DFT results

PBEsol+U predicts that EuAu3(CN)6·3H2O (P63/mcm) (remark: without LO-TO splitting) has a highest Γ-point phonon frequency of 3541 1/cm. PBEsol gives BInN2 (P3m1) (on the lattice of GaBN2) (remark: without LO-TO splitting) a highest Γ-point phonon frequency of 1395 1/cm. HSE06 predicts that AgBaPdZn (R3m) (remark: without LO-TO splitting) has a highest Γ-point phonon frequency of 163 1/cm. MACE-MPA-0 (machine-learned potential) predicts that BaCuLaO4 (I4mm) (+1% biaxial strain in the (001) plane) (remark: without LO-TO splitting) has a highest Γ-point phonon frequency of 501 1/cm.